r2SCAN with spin–orbit coupling run on AsBaF₇ [P1̄], holes in the valence band finished: absolute Seebeck coefficient S(T = 900 K) at doping level N = 1e+18 cm⁻³ = 760 μV K⁻¹, absolute Seebeck coefficient S(T = 900 K) at doping level N = 1e+19 cm⁻³ = 562 μV K⁻¹, absolute Seebeck coefficient S(T = 900 K) at doping level N = 1e+20 cm⁻³ = 363 μV K⁻¹, absolute Seebeck coefficient S(T = 900 K) at doping level N = 1e+21 cm⁻³ = 160 μV K⁻¹
r2SCAN with spin–orbit coupling run on AsBeNa [P6₃/mmc], holes in the valence band finished: absolute Seebeck coefficient S(T = 900 K) at doping level N = 1e+18 cm⁻³ = 654 μV K⁻¹, absolute Seebeck coefficient S(T = 900 K) at doping level N = 1e+19 cm⁻³ = 457 μV K⁻¹, absolute Seebeck coefficient S(T = 900 K) at doping level N = 1e+20 cm⁻³ = 269 μV K⁻¹, absolute Seebeck coefficient S(T = 900 K) at doping level N = 1e+21 cm⁻³ = 120 μV K⁻¹
r2SCAN with spin–orbit coupling run on B₄LaO₁₂Y₃ [R32], electron carriers (remark: The electrons are so heavy that they may hop rather than move in bands, which the calculation assumes) finished: absolute Seebeck coefficient S(T = 900 K) at doping level N = 1e+18 cm⁻³ = -844 μV K⁻¹, absolute Seebeck coefficient S(T = 900 K) at doping level N = 1e+19 cm⁻³ = -646 μV K⁻¹, absolute Seebeck coefficient S(T = 900 K) at doping level N = 1e+20 cm⁻³ = -447 μV K⁻¹, absolute Seebeck coefficient S(T = 900 K) at doping level N = 1e+21 cm⁻³ = -248 μV K⁻¹
r2SCAN with spin–orbit coupling run on C₈H₆Br₂HgN₄ [P2₁/c], holes in the valence band finished: absolute Seebeck coefficient S(T = 900 K) at doping level N = 1e+18 cm⁻³ = 746 μV K⁻¹, absolute Seebeck coefficient S(T = 900 K) at doping level N = 1e+19 cm⁻³ = 548 μV K⁻¹, absolute Seebeck coefficient S(T = 900 K) at doping level N = 1e+20 cm⁻³ = 351 μV K⁻¹, absolute Seebeck coefficient S(T = 900 K) at doping level N = 1e+21 cm⁻³ = 162 μV K⁻¹
HSE06 with spin–orbit coupling run on Ag₃O [P3̄1m], holes in the valence band finished: absolute Seebeck coefficient S(T = 900 K) at doping level N = 1e+18 cm⁻³ = -84 μV K⁻¹, absolute Seebeck coefficient S(T = 900 K) at doping level N = 1e+19 cm⁻³ = -80 μV K⁻¹, absolute Seebeck coefficient S(T = 900 K) at doping level N = 1e+20 cm⁻³ = -29 μV K⁻¹, absolute Seebeck coefficient S(T = 900 K) at doping level N = 1e+21 cm⁻³ = 116 μV K⁻¹
HSE06 with spin–orbit coupling run on ordered SnTe₀.₂₅S₀.₇₅ [Pm], holes in the valence band finished: absolute Seebeck coefficient S(T = 900 K) at doping level N = 1e+18 cm⁻³ = 189 μV K⁻¹, absolute Seebeck coefficient S(T = 900 K) at doping level N = 1e+19 cm⁻³ = 343 μV K⁻¹, absolute Seebeck coefficient S(T = 900 K) at doping level N = 1e+20 cm⁻³ = 164 μV K⁻¹
r2SCAN with spin–orbit coupling run on OZn [P6₃mc], electron carriers finished: absolute Seebeck coefficient S(T = 900 K) at doping level N = 1e+18 cm⁻³ = -431 μV K⁻¹, absolute Seebeck coefficient S(T = 900 K) at doping level N = 1e+19 cm⁻³ = -241 μV K⁻¹, absolute Seebeck coefficient S(T = 900 K) at doping level N = 1e+20 cm⁻³ = -92 μV K⁻¹
r2SCAN with spin–orbit coupling run on AlO₅TiY [Pbam], holes in the valence band (remark: The holes are so heavy that they may hop rather than move in bands, which the calculation assumes) finished: absolute Seebeck coefficient S(T = 900 K) at doping level N = 1e+18 cm⁻³ = 867 μV K⁻¹, absolute Seebeck coefficient S(T = 900 K) at doping level N = 1e+19 cm⁻³ = 669 μV K⁻¹, absolute Seebeck coefficient S(T = 900 K) at doping level N = 1e+20 cm⁻³ = 471 μV K⁻¹, absolute Seebeck coefficient S(T = 900 K) at doping level N = 1e+21 cm⁻³ = 274 μV K⁻¹
HSE06 with spin–orbit coupling run on BaYS2F [P4/mmm], electrons finished: absolute Seebeck coefficient S(T = 900 K) at doping level N = 1e+18 cm⁻³ = -551 μV K⁻¹, absolute Seebeck coefficient S(T = 900 K) at doping level N = 1e+19 cm⁻³ = -354 μV K⁻¹, absolute Seebeck coefficient S(T = 900 K) at doping level N = 1e+20 cm⁻³ = -173 μV K⁻¹
HSE06 with spin–orbit coupling run on CaIn₄Ir [Pmma], electron carriers finished: absolute Seebeck coefficient S(T = 900 K) at doping level N = 1e+18 cm⁻³ = 3 μV K⁻¹, absolute Seebeck coefficient S(T = 900 K) at doping level N = 1e+19 cm⁻³ = 3 μV K⁻¹, absolute Seebeck coefficient S(T = 900 K) at doping level N = 1e+20 cm⁻³ = 3 μV K⁻¹, absolute Seebeck coefficient S(T = 900 K) at doping level N = 1e+21 cm⁻³ = 7 μV K⁻¹
HSE06 with spin–orbit coupling run on NiPt₂Se₆ [C2/m], electron carriers finished: absolute Seebeck coefficient S(T = 900 K) at doping level N = 1e+18 cm⁻³ = -90 μV K⁻¹, absolute Seebeck coefficient S(T = 900 K) at doping level N = 1e+19 cm⁻³ = -99 μV K⁻¹, absolute Seebeck coefficient S(T = 900 K) at doping level N = 1e+20 cm⁻³ = -164 μV K⁻¹, absolute Seebeck coefficient S(T = 900 K) at doping level N = 1e+21 cm⁻³ = -132 μV K⁻¹
HSE06 with spin–orbit coupling run on ordered Mg₀.₁₂₅Zn₀.₈₇₅Se [F4̄3m], electron carriers finished: absolute Seebeck coefficient S(T = 900 K) at doping level N = 1e+18 cm⁻³ = -391 μV K⁻¹, absolute Seebeck coefficient S(T = 900 K) at doping level N = 1e+19 cm⁻³ = -203 μV K⁻¹, absolute Seebeck coefficient S(T = 900 K) at doping level N = 1e+20 cm⁻³ = -69 μV K⁻¹
HSE06 with spin–orbit coupling run on Zn2SnGeAs4 [I-4], holes finished: absolute Seebeck coefficient S(T = 900 K) at doping level N = 1e+18 cm⁻³ = 581 μV K⁻¹, absolute Seebeck coefficient S(T = 900 K) at doping level N = 1e+19 cm⁻³ = 421 μV K⁻¹, absolute Seebeck coefficient S(T = 900 K) at doping level N = 1e+20 cm⁻³ = 237 μV K⁻¹, absolute Seebeck coefficient S(T = 900 K) at doping level N = 1e+21 cm⁻³ = 101 μV K⁻¹
r2SCAN with spin–orbit coupling run on LiMg(NH3)2(BH4)3 [P63/m], electrons finished: absolute Seebeck coefficient S(T = 900 K) at doping level N = 1e+18 cm⁻³ = -643 μV K⁻¹, absolute Seebeck coefficient S(T = 900 K) at doping level N = 1e+19 cm⁻³ = -446 μV K⁻¹, absolute Seebeck coefficient S(T = 900 K) at doping level N = 1e+20 cm⁻³ = -257 μV K⁻¹, absolute Seebeck coefficient S(T = 900 K) at doping level N = 1e+21 cm⁻³ = -106 μV K⁻¹
HSE06 with spin–orbit coupling run on B₂CaO₁₃S₃ [P2₁/m], holes in the valence band (remark: The holes are so heavy that they may hop rather than move in bands, which the calculation assumes) finished: absolute Seebeck coefficient S(T = 900 K) at doping level N = 1e+18 cm⁻³ = 852 μV K⁻¹, absolute Seebeck coefficient S(T = 900 K) at doping level N = 1e+19 cm⁻³ = 653 μV K⁻¹, absolute Seebeck coefficient S(T = 900 K) at doping level N = 1e+20 cm⁻³ = 455 μV K⁻¹, absolute Seebeck coefficient S(T = 900 K) at doping level N = 1e+21 cm⁻³ = 258 μV K⁻¹
HSE06 with spin–orbit coupling run on NbO₅V [P4/nmm], electron carriers finished: absolute Seebeck coefficient S(T = 900 K) at doping level N = 1e+18 cm⁻³ = -702 μV K⁻¹, absolute Seebeck coefficient S(T = 900 K) at doping level N = 1e+19 cm⁻³ = -504 μV K⁻¹, absolute Seebeck coefficient S(T = 900 K) at doping level N = 1e+20 cm⁻³ = -306 μV K⁻¹, absolute Seebeck coefficient S(T = 900 K) at doping level N = 1e+21 cm⁻³ = -117 μV K⁻¹
HSE06 with spin–orbit coupling run on P₃RbZn₄ [P4/mmm], electron carriers finished: absolute Seebeck coefficient S(T = 900 K) at doping level N = 1e+18 cm⁻³ = -476 μV K⁻¹, absolute Seebeck coefficient S(T = 900 K) at doping level N = 1e+19 cm⁻³ = -316 μV K⁻¹, absolute Seebeck coefficient S(T = 900 K) at doping level N = 1e+20 cm⁻³ = -125 μV K⁻¹
r2SCAN with spin–orbit coupling run on Ag₂F₈Sr [I422], holes in the valence band finished: absolute Seebeck coefficient S(T = 900 K) at doping level N = 1e+18 cm⁻³ = 854 μV K⁻¹, absolute Seebeck coefficient S(T = 900 K) at doping level N = 1e+19 cm⁻³ = 656 μV K⁻¹, absolute Seebeck coefficient S(T = 900 K) at doping level N = 1e+20 cm⁻³ = 458 μV K⁻¹, absolute Seebeck coefficient S(T = 900 K) at doping level N = 1e+21 cm⁻³ = 262 μV K⁻¹
HSE06 with spin–orbit coupling run on Sr4Zn3F14 [P-62m], holes (remark: The holes are so heavy that they may hop rather than move in bands, which the calculation assumes) finished: absolute Seebeck coefficient S(T = 900 K) at doping level N = 1e+18 cm⁻³ = 862 μV K⁻¹, absolute Seebeck coefficient S(T = 900 K) at doping level N = 1e+19 cm⁻³ = 664 μV K⁻¹, absolute Seebeck coefficient S(T = 900 K) at doping level N = 1e+20 cm⁻³ = 465 μV K⁻¹, absolute Seebeck coefficient S(T = 900 K) at doping level N = 1e+21 cm⁻³ = 264 μV K⁻¹
r2SCAN with spin–orbit coupling run on ordered Ga₀.₂Al₀.₈Sb [Imm2], holes in the valence band (remark: The undoped crystal's own electrons and holes change the coefficient by 10 μV/K or more up to 10¹⁸ per cm³ at 900 K, and the second set's often at heavier doping and lower temperature too. Those values hang on the gap, and on giving electrons and holes the same relaxation time. r2SCAN usually makes a gap too narrow. HSE06 gives these bands a gap of 1.38 eV) finished: absolute Seebeck coefficient S(T = 900 K) at doping level N = 1e+18 cm⁻³ = 574 μV K⁻¹, absolute Seebeck coefficient S(T = 900 K) at doping level N = 1e+19 cm⁻³ = 390 μV K⁻¹, absolute Seebeck coefficient S(T = 900 K) at doping level N = 1e+20 cm⁻³ = 206 μV K⁻¹, absolute Seebeck coefficient S(T = 900 K) at doping level N = 1e+21 cm⁻³ = 82 μV K⁻¹
r2SCAN with spin–orbit coupling run on GeO [Pbcm], electron carriers finished: absolute Seebeck coefficient S(T = 900 K) at doping level N = 1e+18 cm⁻³ = -683 μV K⁻¹, absolute Seebeck coefficient S(T = 900 K) at doping level N = 1e+19 cm⁻³ = -485 μV K⁻¹, absolute Seebeck coefficient S(T = 900 K) at doping level N = 1e+20 cm⁻³ = -291 μV K⁻¹, absolute Seebeck coefficient S(T = 900 K) at doping level N = 1e+21 cm⁻³ = -126 μV K⁻¹
HSE06 with spin–orbit coupling run on Hg₂MgS₃ [Cmc2₁], electron carriers finished: absolute Seebeck coefficient S(T = 900 K) at doping level N = 1e+18 cm⁻³ = -418 μV K⁻¹, absolute Seebeck coefficient S(T = 900 K) at doping level N = 1e+19 cm⁻³ = -228 μV K⁻¹, absolute Seebeck coefficient S(T = 900 K) at doping level N = 1e+20 cm⁻³ = -83 μV K⁻¹
r2SCAN with spin–orbit coupling run on Cr₂GaNaO₈ [C2/m], electron carriers finished: absolute Seebeck coefficient S(T = 900 K) at doping level N = 1e+18 cm⁻³ = -800 μV K⁻¹, absolute Seebeck coefficient S(T = 900 K) at doping level N = 1e+19 cm⁻³ = -602 μV K⁻¹, absolute Seebeck coefficient S(T = 900 K) at doping level N = 1e+20 cm⁻³ = -404 μV K⁻¹, absolute Seebeck coefficient S(T = 900 K) at doping level N = 1e+21 cm⁻³ = -207 μV K⁻¹
r2SCAN with spin–orbit coupling run on BiKMg [P4/nmm], holes in the valence band (remark: The undoped crystal's own electrons and holes change the coefficient by 10 μV/K or more up to 10¹⁸ per cm³ at 600 K and up to 10¹⁹ at 900 K, and the second set's often at heavier doping and lower temperature too. Those values, of which some even have their sign reversed, hang on the gap, and on giving electrons and holes the same relaxation time. r2SCAN usually makes a gap too narrow. HSE06 gives these bands a gap of 0.46 eV) finished: absolute Seebeck coefficient S(T = 900 K) at doping level N = 1e+18 cm⁻³ = -30 μV K⁻¹, absolute Seebeck coefficient S(T = 900 K) at doping level N = 1e+19 cm⁻³ = 346 μV K⁻¹, absolute Seebeck coefficient S(T = 900 K) at doping level N = 1e+20 cm⁻³ = 193 μV K⁻¹, absolute Seebeck coefficient S(T = 900 K) at doping level N = 1e+21 cm⁻³ = 85 μV K⁻¹
r2SCAN with spin–orbit coupling run on cubic perovskite H₃KMg, holes in the valence band finished: absolute Seebeck coefficient S(T = 900 K) at doping level N = 1e+18 cm⁻³ = 719 μV K⁻¹, absolute Seebeck coefficient S(T = 900 K) at doping level N = 1e+19 cm⁻³ = 521 μV K⁻¹, absolute Seebeck coefficient S(T = 900 K) at doping level N = 1e+20 cm⁻³ = 326 μV K⁻¹, absolute Seebeck coefficient S(T = 900 K) at doping level N = 1e+21 cm⁻³ = 149 μV K⁻¹
HSE06 with spin–orbit coupling run on C₁₂H₁₂CdN₁₂ [P1̄], electron carriers finished: absolute Seebeck coefficient S(T = 900 K) at doping level N = 1e+18 cm⁻³ = -754 μV K⁻¹, absolute Seebeck coefficient S(T = 900 K) at doping level N = 1e+19 cm⁻³ = -556 μV K⁻¹, absolute Seebeck coefficient S(T = 900 K) at doping level N = 1e+20 cm⁻³ = -358 μV K⁻¹, absolute Seebeck coefficient S(T = 900 K) at doping level N = 1e+21 cm⁻³ = -161 μV K⁻¹
HSE06 with spin–orbit coupling run on Br₂H₁₂Sr₇ [P6̄], electron carriers finished: absolute Seebeck coefficient S(T = 900 K) at doping level N = 1e+18 cm⁻³ = -788 μV K⁻¹, absolute Seebeck coefficient S(T = 900 K) at doping level N = 1e+19 cm⁻³ = -590 μV K⁻¹, absolute Seebeck coefficient S(T = 900 K) at doping level N = 1e+20 cm⁻³ = -392 μV K⁻¹, absolute Seebeck coefficient S(T = 900 K) at doping level N = 1e+21 cm⁻³ = -202 μV K⁻¹
r2SCAN with spin–orbit coupling run on YSnF7 [P21/c], holes (remark: The holes are so heavy that they may hop rather than move in bands, which the calculation assumes) finished: absolute Seebeck coefficient S(T = 900 K) at doping level N = 1e+18 cm⁻³ = 880 μV K⁻¹, absolute Seebeck coefficient S(T = 900 K) at doping level N = 1e+19 cm⁻³ = 682 μV K⁻¹, absolute Seebeck coefficient S(T = 900 K) at doping level N = 1e+20 cm⁻³ = 484 μV K⁻¹, absolute Seebeck coefficient S(T = 900 K) at doping level N = 1e+21 cm⁻³ = 288 μV K⁻¹
HSE06 with spin–orbit coupling run on CsO₃P [Pnma], holes in the valence band (remark: The holes are so heavy that they may hop rather than move in bands, which the calculation assumes) finished: absolute Seebeck coefficient S(T = 900 K) at doping level N = 1e+18 cm⁻³ = 840 μV K⁻¹, absolute Seebeck coefficient S(T = 900 K) at doping level N = 1e+19 cm⁻³ = 642 μV K⁻¹, absolute Seebeck coefficient S(T = 900 K) at doping level N = 1e+20 cm⁻³ = 444 μV K⁻¹, absolute Seebeck coefficient S(T = 900 K) at doping level N = 1e+21 cm⁻³ = 245 μV K⁻¹
r2SCAN with spin–orbit coupling run on OSc₂Se₂ [C2/m], holes in the valence band finished: absolute Seebeck coefficient S(T = 900 K) at doping level N = 1e+18 cm⁻³ = 667 μV K⁻¹, absolute Seebeck coefficient S(T = 900 K) at doping level N = 1e+19 cm⁻³ = 472 μV K⁻¹, absolute Seebeck coefficient S(T = 900 K) at doping level N = 1e+20 cm⁻³ = 284 μV K⁻¹, absolute Seebeck coefficient S(T = 900 K) at doping level N = 1e+21 cm⁻³ = 131 μV K⁻¹
HSE06 with spin–orbit coupling run on CsF₅K₂Pd [P4/mbm], electron carriers (remark: The electrons are so heavy that they may hop rather than move in bands, which the calculation assumes) finished: absolute Seebeck coefficient S(T = 900 K) at doping level N = 1e+18 cm⁻³ = -810 μV K⁻¹, absolute Seebeck coefficient S(T = 900 K) at doping level N = 1e+19 cm⁻³ = -612 μV K⁻¹, absolute Seebeck coefficient S(T = 900 K) at doping level N = 1e+20 cm⁻³ = -412 μV K⁻¹, absolute Seebeck coefficient S(T = 900 K) at doping level N = 1e+21 cm⁻³ = -207 μV K⁻¹
HSE06 with spin–orbit coupling run on Ga₂GeSe [I4̄2d], electron carriers finished: absolute Seebeck coefficient S(T = 900 K) at doping level N = 1e+18 cm⁻³ = -355 μV K⁻¹, absolute Seebeck coefficient S(T = 900 K) at doping level N = 1e+19 cm⁻³ = -208 μV K⁻¹, absolute Seebeck coefficient S(T = 900 K) at doping level N = 1e+20 cm⁻³ = -168 μV K⁻¹